Compound; Symmetry; Functional; log-log slope of magnetic moment versus volume; Modulus of hydrostatic compression [GPa]
GaIn2Y8; C2/m, No. 12; DFT (r2SCAN); 11.1; 45.8
Ni6Pt5Cu; Immm; DFT (r2SCAN); 1.13; 224
Cu2Ni5Rh; Immm, No. 71; DFT (r2SCAN); 0.75; 209
Fe6Ge6Yb; P6/mmm, No. 191; DFT (r2SCAN); 0.84; 126
NiPt4V; Cmmm, No. 65; DFT (r2SCAN); 2.94; 250
Ba4Os6O18Cl; I23; DFT (r2SCAN); 2.01; 129
BaIn3Ru; Pm-3m, No. 221; DFT (r2SCAN); 3.60; 65.8
CrMnTiV; P4mm, No. 99; DFT (r2SCAN); 2.47; 83.1
Cl8LiSc3; R-3m, No. 166; r2SCAN+rVV10; 0.23; 20.6
Sc2Mn5B4; Fmmm; DFT (r2SCAN); 1.43; 159
NNi6Zn2; P4/mmm, No. 123; DFT (r2SCAN); 3.19; 196
Fe5Ni2Pt; I4/mmm; DFT (r2SCAN); 0.49; 189